Calculated properties

[the RPA on formation and cohesion (on r2SCAN's orbitals)] Ir2Si (Pnma): cohesive energy by the RPA = 6.77 eV per atom, formation energy by the RPA = -0.45 eV per atom
[the RPA on formation and cohesion (on r2SCAN's orbitals)] Na2FeOsO6 (P21/c): cohesive energy by the RPA = 4.42 eV per atom